r²SCAN+rVV10 gives Ho4InS2 (space group Cmcm) a unit cell volume of 676.5 Å³ and a number of atoms in the cell of 28.
CHGNet 0.3.0 (machine-learned potential) predicts that La2CoNi (space group R3m) (remark: doubtful: it relaxed to a cell whose proportions differ from the given one's by over 8%) has a unit cell volume (hexagonal axes, 12 atoms) of 305.7 Å³ and a volume per atom of 25.48 Å³.
r²SCAN predicts that barium zirconium sulfide (BaZrS3) (space group Cmcm, no. 63) has a unit cell volume of 492.8 Å³ and a number of atoms in the cell of 20.
r²SCAN+rVV10 gives Tm5OsTe4 (space group I4/mmm, no. 139) a unit cell volume of 537.0 Å³ and a number of atoms in the cell of 20.